DFT results

When the V_{O} defect in Y2WO6 (yttrium oxytungstate) (space group P212121) (4a site (0.08, 0.84, 0.03), most favorable growth conditions for the defect) is calculated with r²SCAN with HSE06 band edges (remark: further charges may be stable), the defect formation enthalpy with the Fermi energy at midgap is -0.31 eV.
When the V_{Ba} defect in Ba8In8O19 (space group Cm) (Wyckoff position 4b at (0.02, 0.36, 0.99), most favourable chemical potential limit for the defect) is calculated with r²SCAN with HSE06 band edges (remark: further charges may be stable), the defect formation enthalpy with the Fermi energy at midgap is 4.36 eV.
When the Sr_{Ag} defect in AgCd2InSe4 (space group I-42m) (Δμ at the growth limit of lowest defect ΔH_f) is calculated with r²SCAN+rVV10 with HSE06 band edges, the defect formation enthalpy with the Fermi energy at midgap is 1.01 eV.
We ran r²SCAN with HSE06 band edges on the F_{O} defect in β-Cs2I4O11 (Wyckoff 4e, x = 0.4, y = 0.03, z = 0.61, equilibrated with the competing phases the compound would decompose into) (remark: further charges may be stable) and found that its defect formation enthalpy with the Fermi energy at midgap is 0.69 eV.
When the Sr_{Ag} defect in La2Ag2O2TeSe (space group P4mm) (Δμ at the growth limit of lowest defect ΔH_f) is calculated with r²SCAN with HSE06 band edges (remark: further charges may be stable), the defect formation enthalpy with the Fermi energy at midgap is 2.59 eV.
When the C_{Bi} defect in LaMg3Bi3 (space group R-3) (Δμ at the growth limit of lowest defect ΔH_f) is calculated with r²SCAN+rVV10 with HSE06 band edges, the defect formation enthalpy with the Fermi energy at midgap is 2.30 eV.
We ran r²SCAN with HSE06 band edges on the Sr_{Ga} defect in wurtzite gallium(III) nitride (Δμ at the growth limit of lowest defect ΔH_f) (remark: further charges may be stable) and found that its defect formation enthalpy with the Fermi energy at midgap is 3.82 eV.
We ran r²SCAN with HSE06 band edges on the N_{O} defect in YBi(PO4)2 (space group I-4m2) (8i, frac. coords. 0.17 0 0.66, growth conditions minimizing the defect's E_form) and found that its defect formation enthalpy with the Fermi energy at midgap is 1.64 eV.
We ran r²SCAN with HSE06 band edges on the Ge_{Ga} defect in SrGa2Ge2O8 (space group P21/c) (4e (0.07, 0.69, 0.05), under optimal growth conditions for forming this defect) and found that its defect formation enthalpy with the Fermi energy at midgap is -0.81 eV.
When the H_{i} defect in LaSb5O12 (space group R-3m) (Δμ at the growth limit of lowest defect ΔH_f) is calculated with r²SCAN with HSE06 band edges, the defect formation enthalpy with the Fermi energy at midgap is 0.42 eV.
We ran r²SCAN+rVV10 with HSE06 band edges on the H_{i} defect in Sn3F8 (tritin octafluoride) (space group P21/c) (Δμ at the growth limit of lowest defect ΔH_f) and found that its defect formation enthalpy with the Fermi energy at midgap is 1.53 eV.
When Pm on Li's site in β-Li3PO4 (space group Pmn21) (site 2a at 0 0.16 0, in the growth that favours it most) is calculated with r²SCAN with HSE06 band edges (remark: further charges may be stable), the defect formation enthalpy with the Fermi energy at midgap is 2.62 eV.
We ran r²SCAN with HSE06 band edges on the V_{Lu} defect in SrLuCuS3 (space group Cmcm) (Δμ at the growth limit of lowest defect ΔH_f) and found that its defect formation enthalpy with the Fermi energy at midgap is 1.06 eV.
We ran r²SCAN with HSE06 band edges on Li on Be's site in BeZnGe2As4 (space group I-4) (in the growth that favours it most) and found that its defect formation enthalpy with the Fermi energy at midgap is 0.27 eV.
We ran r²SCAN with HSE06 band edges on the Sr_{Cu} defect in Sr2CuO2Br (space group R-3m) (Δμ at the growth limit of lowest defect ΔH_f) and found that its defect formation enthalpy with the Fermi energy at midgap is 2.45 eV.
When the V_{Cu} defect in kesterite copper zinc tin sulfide (Wyckoff 2c, x = 0, y = 0.5, z = 0.25, in the chemical potential limit that most favors the defect) is calculated with r²SCAN with HSE06 band edges, the defect formation enthalpy with the Fermi energy at midgap is 0.45 eV.
When substitutional Pr on the Sb site in tetradymite-type Sb2Te2Se (in the growth regime where the defect forms most readily) is calculated with r²SCAN+rVV10 with HSE06 band edges, the defect formation enthalpy with the Fermi energy at midgap is 0.89 eV.
We ran r²SCAN with HSE06 band edges on the Li_{Ti} defect in Cs3LiTi7O16 (space group P1) (1a site (0.2, 0.1, 0.62), most favorable growth conditions for the defect) and found that its defect formation enthalpy with the Fermi energy at midgap is 1.33 eV.
We ran r²SCAN with HSE06 band edges on the Al_{Zr} defect in Zr(PO4)F (space group C2/c) (Δμ at the growth limit of lowest defect ΔH_f) (remark: further charges may be stable) and found that its defect formation enthalpy with the Fermi energy at midgap is 0.67 eV.
We ran r²SCAN with HSE06 band edges on O on P's site in HgGa4P4Se (space group R3m) (site 3a at 0 0 0.05, in the growth that favours it most) and found that its defect formation enthalpy with the Fermi energy at midgap is 2.45 eV.
We ran r²SCAN+rVV10 with HSE06 band edges on the Sn_{Bi} defect in rhombohedral bismuth iodide (space group R-3) (host decomposition products as atomic reservoirs) and found that its defect formation enthalpy with the Fermi energy at midgap is 0.45 eV.
When the S_{F} defect in SrMgF4 (strontium magnesium fluoride) (space group Cmc21) (4a site (0, 0.08, 0.57), most favorable growth conditions for the defect) is calculated with r²SCAN with HSE06 band edges (remark: further charges may be stable), the defect formation enthalpy with the Fermi energy at midgap is 2.44 eV.
We ran r²SCAN+rVV10 with HSE06 band edges on the As_{Se} defect in CdIn4As4Se (space group R3m) (Δμ at the growth limit of lowest defect ΔH_f) and found that its defect formation enthalpy with the Fermi energy at midgap is 0.50 eV.
We ran r²SCAN with HSE06 band edges on the N_{As} defect in MgAs4 (space group P41212) (Wyckoff position 8b at (0.02, 0.9, 0.13), most favourable chemical potential limit for the defect) and found that its defect formation enthalpy with the Fermi energy at midgap is 2.08 eV.
When Si on B's site in KCa4(BO3)3 (space group Ama2) (site 4b at 0.25 0.33 0.82, in the growth that favours it most) is calculated with r²SCAN with HSE06 band edges, the defect formation enthalpy with the Fermi energy at midgap is 0.22 eV.
When N vacancy in In2(CN2)3 (space group R-3c) (in equilibrium with the phases into which the crystal would decompose) is calculated with r²SCAN with HSE06 band edges, the defect formation enthalpy with the Fermi energy at midgap is 1.32 eV.
When the F_{Se} defect in CuTiPSe5 (space group P-1) (2i, frac. coords. 0.28 0.44 0.67, growth conditions minimizing the defect's E_form) is calculated with r²SCAN+rVV10 with HSE06 band edges, the defect formation enthalpy with the Fermi energy at midgap is 1.40 eV.
We ran r²SCAN with HSE06 band edges on vanadium replacing terbium in TbSF (space group P4/nmm) (Δμ at the growth limit of lowest defect ΔH_f) and found that its defect formation enthalpy with the Fermi energy at midgap is 1.63 eV.
When the V_{Zn} defect in spinel Y2ZnSe4 (Δμ at the growth limit of lowest defect ΔH_f) is calculated with r²SCAN+rVV10 with HSE06 band edges, the defect formation enthalpy with the Fermi energy at midgap is 1.63 eV.
We ran r²SCAN+rVV10 with HSE06 band edges on the F_{Te} defect in Cu2HgSnTe4 (space group I-42m) (Δμ at the growth limit of lowest defect ΔH_f) (remark: further charges may be stable) and found that its defect formation enthalpy with the Fermi energy at midgap is 1.64 eV.
We ran r²SCAN with HSE06 band edges on interstitial H in LiN3 (space group C2/m) (in the growth that favours it most) and found that its defect formation enthalpy with the Fermi energy at midgap is 1.97 eV.
When the F_{O} defect in beta-YDS (4i, frac. coords. 0.38 0 0.71, growth conditions minimizing the defect's E_form) is calculated with r²SCAN with HSE06 band edges, the defect formation enthalpy with the Fermi energy at midgap is 0.26 eV.